Simulation summary

Task: estimate the DFT (r2SCAN) result for the (010) surface plane of Ni2NdSb2 [Pnma, orthorhombic] (remark: on (010), C next to Ni, H to Nd and Ni).
Answer: r2SCAN final-state (FS) energy of CH4 split into neighbouring adsorbates 0.61 eV